{"compound": "monoclinic BaCl8HfLi2", "space_group": "C2/m, no. 12", "method": "r2SCAN+rVV10", "calculated lowest direct energy gap with spin–orbit effects [eV]": 3.85}
{"compound": "SrAu2P4", "space_group": "Fddd", "method": "DFT (r2SCAN)", "calculated lowest direct energy gap with spin–orbit effects [eV]": 0.71}
{"compound": "triclinic Cl7IrTe7", "space_group": "P-1, no. 2", "method": "r2SCAN+rVV10", "calculated lowest direct energy gap with spin–orbit effects [eV]": 1.24}
{"compound": "monoclinic AgNaRbSb", "space_group": "P2_1/m, no. 11", "method": "r2SCAN+rVV10", "calculated lowest direct energy gap with spin–orbit effects [eV]": 1.15}